Computed values

According to r2SCAN, B2 TiZn (space group Pm-3m, #221) has a magnetic moment per atom of 0.00 μ_B/atom.